[r²SCAN+rVV10] Ca2Br3Cl [C2/m]: convex hull distance ΔE_hull = 10 meV atom⁻¹, cohesive energy (E_coh) = 4.11 eV per atom, ρ_calc = 3.18 g/cm^3
[r²SCAN+U] epidote (Ca2FeAl2Si3O12(OH)): convex hull distance ΔE_hull = 0.0 meV atom⁻¹, ρ_calc = 3.48 g/cm^3 [measured: density 3.4 g/cm³ (epidote)]